AgZn2AlS4 (space group I-42m) by DFT (r2SCAN) => isotropic average of the static dielectric tensor 8.3, average polar optical phonon (POP) energy 42 meV, average phonon energy ⟨ħω⟩ 28 meV
silver orthoborate (Ag3BO3) (space group R-3c), N substituting for O (N_O) by r²SCAN with HSE06 band edges => zero-phonon line for hole capture in charge state -1 1.55 eV, structural relaxation energy after a defect of charge -1 captures a hole 0.45 eV, mean phonon energy E_ph for capture of a hole by the -1 charge state 44 meV, classical nonradiative hole-trapping barrier (defect charge -1 before capture) 0.66 eV, E_em (radiative h⁺ capture, initial charge -1) 1.09 eV, emission linewidth at room temperature for hole capture by the -1 charge state 0.40 eV
Ru3Si4(116) (space group I4122) by DFT (r2SCAN) => surface energy 1.32 J/m²
γ-manganese dioxide (space group C2/m), 300 K by r²SCAN+U => median group velocity of heat-carrying phonons along the direction of highest thermal conductivity 4.0 km/s, median phonon lifetime (heat-carrying modes, κ_max direction) 15 ps
Na2NiGa6Al20O41 (space group C2/m) by hybrid DFT (HSE06) => calculated VBM–CBM gap 4.37 eV
Rb4BaGe3O9 (space group C2) by DFT (r2SCAN) => Bader volume averaged over Rb sites 25.8 Å3, Bader volume averaged over Ba sites 24.7 Å3, Bader volume averaged over Ge sites 8.4 Å3, Bader volume averaged over O sites 17.8 Å3
sodium tetrathiovanadate (Na3VS4) (space group P-421c) by DFT (r2SCAN) => energy above the convex hull 0.0 meV/atom, cohesive energy per atom 3.71 eV/atom, D_calc 2.29 g/cc
ErZrSb(101) (space group I4/mmm), a half-occupied layer of Zr termination above Er by DFT (r2SCAN) => surface relaxation Δz of the outer Zr atoms (relative to the slab center, outward positive) -0.20 Å